DFT results

With DFT-r2SCAN, we obtain for the (10-10) surface of Hf3RhCo2Al3 (P-62m) (11.9 Å film) a work function of 4.05 eV.
With DFT-r2SCAN, we obtain for the (001) facet of Y-Pd-Cu-Al compound Y$_2$PdCuAl$_4$ (Amm2) (top layer Y, then 2 Al and Cu) a work function of 2.90 eV.
Calculations on the (10-11) facet of lanthanum nickel silicide (LaNi$_2$Si) (R-3m) (top layer a half layer of Si, then Ni) with DFT-r2SCAN yield a work function of 4.02 eV.
With DFT-r2SCAN, we obtain for a (100) thin film of Hf-Rh-Pt-In compound HfRhPtIn (ca. 8 Å thick, outermost indium exchanged for lead) a work function of 4.30 eV.
Calculations on the (101) facet of tantalum cobalt phosphide (Ta$_4$CoP) (P4/mcc) (t$_{film}$ = 7.7 Å) with BEEF-vdW yield a work function of 4.44 eV.
With DFT-r2SCAN, we obtain for the (101) facet of yttrium boride (YB) (Pnma) (top layer 2 Y, then Y) a work function of 2.67 eV.
With r²SCAN+rVV10, we obtain for the (105) facet of Ba-Pb-Bi compound BaPb$_2$Bi$_2$ (I4/mmm) a work function of 3.66 eV.
Calculations on the (001) facet of bismuth nickel oxide (Bi$_2$NiO$_6$) (P4$_2$/mnm) (top layer BiO$_2$, then BiO$_2$) with DFT-r2SCAN yield a work function of 5.91 eV.
With DFT-r2SCAN, we obtain for the (001) facet of Sc-Co-Al compound Sc$_2$CoAl$_8$ (P4/mmm) (top layer 2 Al, then ScAl, 2 Al and Co) a work function of 4.59 eV.
With DFT-r2SCAN, we obtain for the (20-21) facet of titanium nitride (Ti$_3$N) (P6$_3$22) a work function of 3.13 eV.
Calculations on the (10-11) facet of AlB2-type manganese diboride (P6/mmm) with DFT-r2SCAN yield a work function of 4.80 eV. In experiments on MnB2 (P6/mmm), the work function is 4.14 eV (probably effective work function, thermionic emission).
With DFT-r2SCAN, we obtain for the (001) facet of Ta-Mo-Fe compound Ta$_4$MoFe (P4/mmm) (top layer Ta, then Mo) a work function of 4.06 eV.
With DFT-r2SCAN, we obtain for the (010) surface of YbCrO3 (Pnma) (ending in O over Cr) a work function of 5.16 eV.
Calculations on the (110) facet of Y-Hg compound YHg (Pm-3m) with r²SCAN+rVV10 yield a work function of 3.70 eV.
Calculations on the (11-20) surface of ZrCo6Ge6 (P6/mmm) (no spin) with DFT-r2SCAN yield a work function of 4.59 eV.
With r²SCAN+SOC, we obtain for the (11-20) facet of Mo$_2$C (dimolybdenum carbide) (R-3m) (t$_{film}$ = 10.4 Å) a work function of 4.01 eV. Measurements on Mo2C (phase not stated) find a work function of 4.74 eV.